Computed values

With DFT (r2SCAN), we obtain for IrLa₂CaO₆ in P2₁/c, #14 an elastic stiffness C11 of 216 GPa, an elastic stiffness C12 of 156 GPa, an elastic stiffness C13 of 98.8 GPa, an elastic stiffness C22 of 218 GPa, an elastic stiffness C23 of 97.7 GPa and an elastic stiffness C33 of 246 GPa.